Calculated properties

Formula, Symmetry, Theory, Unit cell volume (12 atoms) [Å³]
Sn3GeO8, Pmmm, MS1, 139.3